First-principles data

Q: What does HSE12 give for Sn2Ag2Ni (space group P-6m2, #187)?
A: The volume of the unit cell is 94.79 Å³ and the number of formula units Z is 1.

Q: What does r2SCAN+rVV10 give for strontium dioxide (SrO2) (space group I4/mmm, #139)?
A: The volume of the unit cell is 82.26 Å³ and the number of formula units Z is 2.

Task: estimate the r2SCAN result for Ir2CuZn3 (space group Cmmm).
Answer: volume of the unit cell 159.0 Å³ and number of atoms in the cell 12

Task: estimate the r2SCAN result for Al6ThSmSrH (space group P3m1, #156).
Answer: volume of the unit cell 221.3 Å³ and number of atoms in the cell 10

Q: What does SevenNet-l3i5 (machine-learned potential) give for Ag5Pt4 (space group I4/mmm, #139)?
A: The volume of the unit cell is 303.1 Å³, the number of atoms in the cell is 18 and the volume per atom is 16.84 Å³.

Task: estimate the r2SCAN+rVV10 result for CdAg2SiTe3S (space group Cm, #8).
Answer: volume of the unit cell 453.9 Å³ and number of formula units Z 2

Q: What does PBE give for MgZrCSe (space group P3m1)?
A: The volume of the unit cell (4 atoms) is 89.16 Å³.

Task: estimate the r2SCAN result for RuTa8Ti2 (space group C2/m, #12).
Answer: volume of the unit cell 381.0 Å³ and number of atoms in the cell 22

Task: estimate the r2SCAN result for alpha-cadmium diphosphide.
Answer: volume of the unit cell (Z = 4) 280.7 Å³ and volume per atom 23.39 Å³

Q: What does r2SCAN give for ordered Hg0.8Zn0.2Se0.8Te0.2 (space group Imm2, #44)?
A: The volume of the unit cell (20 atoms) is 587.5 Å³.

Task: estimate the rVV10 result for Nb3WSSe7 (space group P3m1, #156).
Answer: volume of the unit cell (Z = 1) 267.0 Å³ and volume per atom 22.25 Å³

Task: estimate the HSE06 result for NaNbF6 (space group Fm-3m).
Answer: volume of the unit cell 591.6 Å³, number of formula units Z 4 and volume per atom 18.49 Å³